Calculated properties

1. CrO3 [Ama2], fluorine dopant on an oxygen site (F_O), site 4b at 0.25 0.28 0.13, in equilibrium with the phases into which the crystal would decompose: r2SCAN+rVV10 with HSE06 band edges formation energy with Fermi level at valence band top (charge +1) -1.08 eV, formation energy with Fermi level at valence band top (charge 0) 0.61 eV